Simulation summary

When hexagonal Mg(0001) grown on hexagonal CuScO2(11-20), lattice match 3 is calculated with r2SCAN+rVV10 (remark: this method failed a lab check: work of separation), the work of separation is 0.931 J/m².

When electrons in the conduction band of BaLaAlO4 (space group P2_12_12_1, no. 19) is calculated with r2SCAN + spin-orbit coupling, the Seebeck coefficient at 300 K (doping 1e+18 per cm³) is -634 μV/K, the Seebeck coefficient at 300 K (doping 1e+19 per cm³) is -436 μV/K, the Seebeck coefficient at 300 K (doping 1e+20 per cm³) is -242 μV/K and the Seebeck coefficient at 300 K (doping 1e+21 per cm³) is -87 μV/K.

We ran r2SCAN shifted to the HSE06 gap on ordered K0.5Li0.5BiF4 (space group P-1, no. 2) and found that its refractive index at 589 nm (at 16° from b) is 1.64, its refractive index at 589 nm (at 30° from a) is 1.67 and its refractive index at 589 nm (at 24° from c) is 1.68.

When CaRh2Ga5 (space group Immm, no. 71) is calculated with r2SCAN, the absorption of a small sphere in water (400 to 700 nm) is 20 μm²/μm³ and the absorption of a small sphere in water (700 to 1350 nm) is 5.3 μm²/μm³.

We ran r2SCAN with HSE06 band edges on antisite molybdenum on the strontium sublattice (Mo_Sr) in Sr3MoO6 (space group P2_1/c, no. 14) (Wyckoff position 2a (0, 0, 0)) (remark: further charges may be stable) and found that its transition level above valence band (+5/+4) is 1.19 eV, its transition level below conduction band (+5/+4) is 2.51 eV, its transition level above valence band (+4/+3) is 2.95 eV and its transition level below conduction band (+4/+3) is 0.74 eV.

We ran PBEsol+DMFT at 600 K with a fixed double counting, paramagnetic on Mn3Pd (space group P4/mmm) and found that its paramagnet's gap by DMFT is 0.0 eV, its largest instantaneous local moment along one axis by DMFT is 3.84 μB and its paramagnet's largest lasting local moment along one axis by DMFT is 3.70 μB.

When Sc6Ag5In (space group Cmmm) is calculated with r2SCAN, the electrons per atom (filled shells, Sc 3d) is 1.8, the band centre from the Fermi level (filled shells, Sc 3d) is -1.75 eV, the electrons per atom (filled shells, Ag 4d) is 9.7, the band centre from the Fermi level (filled shells, Ag 4d) is -5.31 eV, the electrons per atom (filled shells, In 5s) is 1.3 and the band centre from the Fermi level (filled shells, In 5s) is -6.02 eV.

We ran r2SCAN on TiV2Mn (space group Immm, no. 71) and found that its elastic constant (C44) is 109 GPa, its elastic constant (C55) is 67.9 GPa and its elastic constant (C66) is 8.5 GPa.

We ran r2SCAN+rVV10 with HSE06 band edges on the tetragonal TlInSe2(100)/tetragonal Ba2ZnN2(110) heterojunction and found that its valence offset (film less substrate) is -0.818 eV and its conduction offset (film less substrate) is -1.05 eV.

When Np2O2BrCl (space group P4mm) is calculated with HSE06, the calculated band gap is 2.4 eV.

We ran r2SCAN on K2ThTeO6 (space group Fm-3m, no. 225) and found that its electrons per atom (filled shells, K 3p) is 6.0, its band centre from the valence band top (filled shells, K 3p) is -11.62 eV, its electrons per atom (filled shells, Th 6d) is 1.5, its band centre from the valence band top (filled shells, Th 6d) is -2.79 eV, its electrons per atom (filled shells, Th 5f) is 0.7 and its band centre from the valence band top (filled shells, Th 5f) is -1.81 eV.

When Ti3NbGa2N2 (space group P3m1, no. 156) is calculated with r2SCAN, the interband ε2 (0.5 eV) is 51, the interband ε2 (0.75 eV) is 29, the interband ε2 (1 eV) is 31, the interband ε2 (1.25 eV) is 29, the interband ε2 (1.5 eV) is 22 and the interband ε2 (2 eV) is 22.

When Pt3AuZn8 (space group I4/mmm) is calculated with r2SCAN, the mean Bader basin volume (Pt) is 23.9 Å³, the mean Bader basin volume (Au) is 24.6 Å³ and the mean Bader basin volume (Zn) is 14.1 Å³.

When ZrPd9Sn2 (space group P4/mmm, no. 123) is calculated with r2SCAN, the elastic constant (C11) is 244 GPa, the elastic constant (C12) is 137 GPa, the elastic constant (C13) is 136 GPa, the elastic constant (C33) is 240 GPa, the elastic constant (C44) is 83.2 GPa and the elastic constant (C66) is 85.8 GPa.

When NiCoAl (space group Cmcm, no. 63) is calculated with PBEsol, the longitudinal speed of sound in a polycrystal is 6.188 km/s, the transverse speed of sound in a polycrystal is 2.953 km/s and the elastic Debye temperature is 441.0 K.

We ran r2SCAN on RbBC4N4 (space group I4_1/a, no. 88) and found that its quadrupole coupling size (B) is 0.019 MHz, its highest NQR line (B) is 0.010 MHz, its field gradient Vzz (C) is -4.88 ×10²¹ V/m², its field gradient's asymmetry (C) is 0.04, its field gradient Vzz (N) is -8.76 ×10²¹ V/m² and its field gradient's asymmetry (N) is 0.02.

When a nitrogen-site vacancy (V_N) in Hf2N2S (space group P-3m1, no. 164) is calculated with DD-RSH-CAM (remark: further charges may be stable), the transition level above valence band (+3/+2) is 0.50 eV, the transition level below conduction band (+3/+2) is 1.39 eV, the transition level above valence band (+2/+1) is 0.66 eV, the transition level below conduction band (+2/+1) is 1.23 eV, the transition level above valence band (+1/0) is 1.88 eV and the transition level below conduction band (+1/0) is 0.01 eV.

We ran r2SCAN on CeRu2Al10 (space group Cmcm, no. 63) and found that its plasma frequency is 1.25 eV, its rms Fermi velocity is 2.02 ×10⁵ m/s, its resistivity times mean free path is 71.4 ×10⁻¹⁶ Ω m², its lowest plasma frequency is 1.17 eV, its highest plasma frequency is 1.34 eV and its resistivity times mean free path along best axis is 63.4 ×10⁻¹⁶ Ω m².

We ran r2SCAN + spin-orbit coupling on Na2Mn2Br7 (space group C2/m, no. 12) and found that its magnetic anisotropy constant is 0.34 MJ/m³, its magnetic anisotropy energy is 0.38 meV per magnetic atom, its magnetic anisotropy field is 2.9 T, its magnetic hardness parameter is 2.19, its bound on the energy product is 18 kJ/m³ and its spin magnetisation is 0.30 T.

When Al2Ti3O5 (space group P-1, no. 2) is calculated with r2SCAN+U, the largest atomic moment is 1.16 μB, the magnetisation is 0.00 T and the size of the spin polarisation at Fermi level is 0.00 %.

We ran r2SCAN+rVV10 on Al2Te5 (space group C2/m) (at 300 K) and found that its lattice thermal conductivity (a) is 0.76 W/(m K), its lattice thermal conductivity (b) is 6.9 W/(m K) and its lattice thermal conductivity (c) is 1.2 W/(m K).

We ran rigid-ion Morse (force field) on Mg4Zn3O7 (space group R-3m, no. 166) (R-3m ordering, 43% unlike pairs) and found that its energy relative to the R-3m order with 14% unlike pairs is -0.270 meV/atom.

When MoRu2Zn (space group P4/mmm, no. 123) is calculated with r2SCAN, the colour CIELAB (L*) is 82, the colour CIELAB (a*) is -3, the colour CIELAB (b*) is 2 and the colour CIELAB (C*) is 3.

We ran HSE06 on Hf3Ru2Pd (space group P4/mmm, no. 123) (remark: doubtful: it includes the strain energy of another functional's geometry) and found that its energy of formation is -0.9 eV/atom.